Calculated properties

| crystal | symmetry | functional | result |
|---|---|---|---|
| Ni3Na2O5 | P-1 | r2SCAN+U | cell volume 191.6 Å³; number of formula units Z 2 |
| Y4MgZn2Al | R-3m | r2SCAN | cell volume (hexagonal axes, Z = 3) 578.9 Å³ |
| AlHg2CuSe4 | I-42m | r2SCAN | cell volume (Z = 2) 404.9 Å³ |
| Cu3Ag2 | Fmmm | EAM (force field) | cell volume (Z = 4) 287.5 Å³; volume per atom 14.37 Å³ |